At the hybrid DFT (HSE06) level, PbSeS (Pmn2₁) (remark: doubtful: the cell and its end members may not have kept one structure) shows a formation energy referenced to the Pnnm phases of PbSe₂ and PbS₂ of 10.08 meV atom⁻¹.